DFT results

Within GGA-PBEsol, Ti3Si5C8 [P3m1, trigonal] (+2% (11-20) biaxial strain, out-of-plane dimension fixed) is found to have a strain energy of 12.18 meV per atom and a half-trace of the in-plane stress tensor (compression negative) of 8.847 GPa. Within rev-vdW-DF2, a neutral Au-on-Ga antisite (5-fold site) in Ba2AuGa3Ge4 [P-4m2] (40-atom cell) is found to have a DOS near E_F (about ±0.4 eV) of 0.338 states/eV per atom. Within r2SCAN+U, CoCs2O3 [Cmce, orthorhombic] (T/K = 300) is found to have a κ_ph of 1.1 W/m·K, a lattice thermal conductivity without isotope scattering of 1.1 W/m·K, a lattice thermal conductivity at a grain size of 100 nm of 0.85 W/m·K, a lattice thermal diffusivity α_L of 0.66 mm²/s, an isochoric heat capacity per unit volume of 1.63 MJ/(m³ K) and a heat-capacity-weighted relative anharmonic linewidth (% of phonon frequency) of 4.1. Within PET-MAD, by classical dynamics, Pd2ScCa [P4/mmm, tetragonal] (temperature: 1200) is found to have a mean α_L (300–1200 K) from uMLIP molecular dynamics of 17.5 ppm/°C. Ti2ZnBaO6 [C2/c, monoclinic] was studied in r²SCAN, where its n-type DOS effective mass equals 6.7 mₑ, its 300 K effective density of conduction-band states N_C equals 4.4e+20 per cm³, its energy difference between the first and second conduction bands equals 0.28 eV, its hole effective mass equals 2.6 mₑ, its density of states effective mass of holes equals 3.1 mₑ and its effective density of states in the valence band at 300 K equals 1.4e+20 per cm³. Pt4Pd3Co [I4/mmm, tetragonal] was studied in r²SCAN, where its density of states at the Fermi energy equals 0.89 per eV per atom. MnCrWTi [F-43m, cubic] was studied in r²SCAN, where its plasma frequency ω_p equals 5.02 eV, its rms Fermi velocity ⟨v_F²⟩^(1/2) equals 4.74 ×10⁵ m/s, its bulk resistivity × electron mean free path equals 10.4 ×10⁻¹⁶ Ω m² and its spin polarization of the current equals -68 %. Within r²SCAN, AlRuZr [Pnma, orthorhombic] is found to have an electric field gradient V_zz at Zr of 3.62 ×10²¹ V/m², a Zr quadrupolar asymmetry parameter η_Q of 0.78, a Zr quadrupolar coupling constant C_Q (absolute value) of 15.4 MHz, a highest nuclear quadrupole resonance frequency of zirconium of 4.23 MHz, an electric field gradient V_zz at Ru of 9.12 ×10²¹ V/m² and a Ru quadrupolar asymmetry parameter η_Q of 0.58.